{"compound": "Tl6WCl12", "space_group": "R-3", "method": "r2SCAN+rVV10", "computed direct band gap [eV]": 0.61, "computed band gap with SOC [eV]": 0.48}
{"compound": "Au7In2Ga2", "space_group": "C2/m", "method": "r2SCAN", "L* value": 88, "a* (CIELAB colour)": 1, "CIELAB yellow-blue coordinate b*": 0.00, "C*ab": 1}
{"compound": "Ti₃TaCo₄", "space_group": "No. 166", "method": "r2SCAN", "magnetisation μ0M [T]": 0.49, "spin polarization at the Fermi level [%]": 74}
{"compound": "strontium pyrotantalate (Sr₂Ta₂O₇)", "space_group": "No. 36", "system": "conduction-band electrons", "method": "r2SCAN + spin-orbit coupling", "thermopower at 600 K for a doping level of 1e+18 cm⁻³ [uV/K]": -592, "thermopower at 600 K for a doping level of 1e+19 cm⁻³ [uV/K]": -394, "thermopower at 600 K for a doping level of 1e+20 cm⁻³ [uV/K]": -204, "thermopower at 600 K for a doping level of 1e+21 cm⁻³ [uV/K]": -80}
{"compound": "CaIrAu", "space_group": "No. 74", "method": "PBEsol", "ΔEf [eV atom⁻¹]": -0.46}
{"compound": "Ta2WCo", "space_group": "Fm-3m", "method": "AM05", "wavenumber of the lowest-lying optical phonon at the Brillouin zone centre (negative if imaginary) [1/cm]": 155.3}
{"compound": "InGaPSb", "space_group": "No. 156", "method": "PBEsol", "mean atomic volume [Å³/atom]": 27.0}
{"compound": "AuHgIn", "space_group": "R-3m", "method": "the RPA on formation and cohesion (on r2SCAN's orbitals)", "RPA atomization energy per atom [eV atom⁻¹]": 2.15}
{"compound": "W₂TiMoS₈", "space_group": "No. 25", "system": "Hᵢ⁰, 24-atom simulation cell", "method": "rev-vdW-DF2", "electronic DOS in a window of about ±0.4 eV centered on the Fermi energy [states/eV per atom]": 0.208}
{"compound": "Y₂MgPt₄Zn₃", "space_group": "No. 115", "method": "r2SCAN", "reflectivity (450 nm) [%]": 42, "reflectivity (550 nm) [%]": 61, "reflectivity (633 nm) [%]": 62, "reflectivity (650 nm) [%]": 61}
{"compound": "cubic potassium hexafluorosilicate", "method": "r2SCAN", "crystal density [g cm⁻³]": 2.81, "energy relative to competing phases [meV/atom]": -73, "cohesive energy of the solid [eV atom⁻¹]": 4.71, "experiment": "density = 2.67 g/cm³ (hieratite, cubic, specific gravity of mineral)"}
{"compound": "Y₇InS₅", "space_group": "No. 63", "method": "r2SCAN", "ΔEf [eV atom⁻¹]": -1.88}
{"compound": "olivine LiScGeO₄", "system": "conduction-band electrons", "method": "HSE06 + spin-orbit coupling", "thermopower at 600 K for a doping level of 1e+18 cm⁻³ [uV/K]": -511, "thermopower at 600 K for a doping level of 1e+19 cm⁻³ [uV/K]": -316, "thermopower at 600 K for a doping level of 1e+20 cm⁻³ [uV/K]": -139, "thermopower at 600 K for a doping level of 1e+21 cm⁻³ [uV/K]": -38}
{"compound": "Na3VF6", "space_group": "P21/c", "system": "(10-1) surface, ending in F over F, from the bulk band edges", "method": "r2SCAN+U", "surface IP [eV]": 5.73}
{"compound": "MoZn₅Al₈", "space_group": "No. 119", "method": "r2SCAN", "Mo–Al nearest-neighbor distance [Å]": 2.59, "Zn–Al nearest-neighbor distance [Å]": 2.64}
{"compound": "Al₂GeTe₄", "space_group": "No. 82", "method": "r2SCAN+rVV10", "energy separation between the two highest valence bands [eV]": 1.40}